formula & symmetry & method & density [g/cm³] & energy above competing phases [meV/atom] & cohesive energy [eV/atom] & lab value \\
\hline
zinc tin diarsenide (ZnSnAs2) & P-4m2 & r2SCAN & 5.49 & -90 & 2.88 & ZnSnAs2 (chalcopyrite, I-42d): density = 5.53 g/cm³ (pycnometric) \\